{"compound": "PaS6ScSr2", "space_group": "P21/c, #14", "method": "r2SCAN+rVV10", "Sc 3d electron count per atom (filled states)": 1.6, "Pa 6d electron count per atom (filled states)": 2.9, "Pa 5f electron count per atom (filled states)": 1.7, "occupied Pa 5f band centre relative to the VBM [eV]": -0.97, "S 3p electron count per atom (filled states)": 4.8, "occupied S 3p band centre relative to the VBM [eV]": -1.47}
{"compound": "Cl4CsO2Re", "space_group": "P21/c, #14", "method": "r²SCAN", "Cs 5p electron count per atom (filled states)": 6.0, "occupied Cs 5p band centre relative to the VBM [eV]": -5.88, "Re 5d electron count per atom (filled states)": 4.1, "occupied Re 5d band centre relative to the VBM [eV]": -4.95, "O 2p electron count per atom (filled states)": 4.4, "occupied O 2p band centre relative to the VBM [eV]": -3.58}
{"compound": "F6KTiV", "space_group": "C2/c, #15", "method": "r2SCAN+U", "F 2p electron count per atom (filled states)": 5.6, "occupied F 2p band centre relative to the VBM [eV]": -6.23}
{"compound": "GaIn2Pd5", "space_group": "Pbam, #55", "method": "r²SCAN", "Ga 4s electron count per atom (filled states)": 1.1, "occupied Ga 4s band center relative to the Fermi level [eV]": -7.24, "Ga 4p electron count per atom (filled states)": 2.1, "occupied Ga 4p band center relative to the Fermi level [eV]": -3.82}